Simulation summary

HSE gives Cu2ZnGeTe4 [Ama2] (remark: doubtful: it includes the strain energy of another functional's geometry) a configurational energy (I-4 ordering taken as zero) of 83.03 meV per atom.